First-principles data

At the r2SCAN level, tetragonal CuNa₄KO₂Te (P4/mmm) shows a field gradient Vzz (K) of -1.91 ×10²¹ V/m², a field gradient's asymmetry (K) of 0.00, a quadrupole coupling size (K) of 2.79 MHz, a highest NQR line (K) of 1.40 MHz, a field gradient Vzz (Na) of -2.47 ×10²¹ V/m² and a field gradient's asymmetry (Na) of 0.10. At the r2SCAN level, TiNb2B2 (P4/mbm) shows a field gradient Vzz (Ti) of 3.02 ×10²¹ V/m², a field gradient's asymmetry (Ti) of 0.00, a quadrupole coupling size (Ti) of 18.0 MHz, a highest NQR line (Ti) of 3.86 MHz, a field gradient Vzz (Nb) of 5.63 ×10²¹ V/m² and a field gradient's asymmetry (Nb) of 0.43. According to r2SCAN+rVV10, trigonal Ag₆I₅Cl (P3m1) has a field gradient Vzz (Cl) of 0.93 ×10²¹ V/m², a field gradient's asymmetry (Cl) of 0.00, a quadrupole coupling size (Cl) of 1.84 MHz and a highest NQR line (Cl) of 0.922 MHz. At the r2SCAN level, Ag2Bi (Fd-3m) shows a field gradient Vzz (Ag) of -10.6 ×10²¹ V/m², a field gradient's asymmetry (Ag) of 0.00 and a field gradient Vzz (Bi) of 0.00 ×10²¹ V/m². According to r2SCAN, monoclinic TcCd₂Na₃O₆ (C2/m) has a field gradient Vzz (Cd) of 5.66 ×10²¹ V/m², a field gradient's asymmetry (Cd) of 0.47, a field gradient Vzz (Tc) of -8.74 ×10²¹ V/m², a field gradient's asymmetry (Tc) of 0.38, a quadrupole coupling size (Tc) of 27.3 MHz and a highest NQR line (Tc) of 4.49 MHz. According to r2SCAN, tetragonal AgMg₂Sc₂ (I4/mmm) has a field gradient Vzz (Sc) of 0.06 ×10²¹ V/m², a field gradient's asymmetry (Sc) of 0.00, a quadrupole coupling size (Sc) of 0.343 MHz, a highest NQR line (Sc) of 0.074 MHz, a field gradient Vzz (Mg) of -0.11 ×10²¹ V/m² and a field gradient's asymmetry (Mg) of 0.00. At the r2SCAN+U level, Mg2FeO3 (Cm) shows a field gradient Vzz (Fe) of 17.3 ×10²¹ V/m² and a field gradient's asymmetry (Fe) of 0.11. At the r2SCAN level, YZr2Pb (Cmcm) shows a field gradient Vzz (Y) of -2.70 ×10²¹ V/m², a field gradient's asymmetry (Y) of 0.02, a field gradient Vzz (Pb) of -1.19 ×10²¹ V/m² and a field gradient's asymmetry (Pb) of 0.79. At the r2SCAN level, YNi2Sn (P63/mmc) shows a field gradient Vzz (Sn) of 16.5 ×10²¹ V/m² and a field gradient's asymmetry (Sn) of 0.00. According to r2SCAN+rVV10, triclinic C₂₆H₁₈Br₂Cl₂CuN₄O₆S₂ (P1̄) has a field gradient Vzz (Cl) of 36.1 ×10²¹ V/m², a field gradient's asymmetry (Cl) of 0.07, a quadrupole coupling size (Cl) of 71.3 MHz and a highest NQR line (Cl) of 35.7 MHz. According to r2SCAN+U+rVV10, monoclinic CoTeO₄ (P2/m) has a field gradient Vzz (Co) of 7.72 ×10²¹ V/m², a field gradient's asymmetry (Co) of 0.90, a quadrupole coupling size (Co) of 78.4 MHz, a highest NQR line (Co) of 15.3 MHz, a field gradient Vzz (Te) of -23.1 ×10²¹ V/m² and a field gradient's asymmetry (Te) of 0.57. According to r2SCAN, tetragonal Pd₄TiLa₂Sb₃ (P4̄m2) has a field gradient Vzz (La) of -4.73 ×10²¹ V/m², a field gradient's asymmetry (La) of 0.41, a quadrupole coupling size (La) of 23.6 MHz, a highest NQR line (La) of 4.97 MHz, a field gradient Vzz (Ti) of -0.58 ×10²¹ V/m² and a field gradient's asymmetry (Ti) of 0.00. According to r2SCAN, triclinic Sn₂Au₄Ag₃ (P1̄) has a field gradient Vzz (Sn) of 3.60 ×10²¹ V/m² and a field gradient's asymmetry (Sn) of 0.22. According to r2SCAN, monoclinic In₅MoTi₆ (C2/m) has a field gradient Vzz (Mo) of -5.00 ×10²¹ V/m², a field gradient's asymmetry (Mo) of 0.42, a quadrupole coupling size (Mo) of 2.66 MHz and a highest NQR line (Mo) of 0.772 MHz. According to r2SCAN, KNi2Se3 (R-3m) has a field gradient Vzz (K) of -1.17 ×10²¹ V/m², a field gradient's asymmetry (K) of 0.00, a quadrupole coupling size (K) of 1.71 MHz, a highest NQR line (K) of 0.854 MHz, a field gradient Vzz (Se) of -7.57 ×10²¹ V/m² and a field gradient's asymmetry (Se) of 0.54. According to r2SCAN, orthorhombic Sr₂PN₃ (Cmce) has a field gradient Vzz (P) of -5.78 ×10²¹ V/m² and a field gradient's asymmetry (P) of 0.52.